DFT results

When Ta₃Si₂ (I-42m) is calculated with DFT (r2SCAN), the magnetic moment per formula unit is 0.00 μB.